{"formula": "CsLiUCl₆", "sg": "P312, No. 149", "xc": "r2SCAN+U", "μ_0M [T]": 0.074}
{"formula": "Mn₅Ru₆Ge", "sg": "Cmmm, No. 65", "xc": "r²SCAN", "μ_0M [T]": 1.11, "DOS spin polarization at E_F [%]": 65}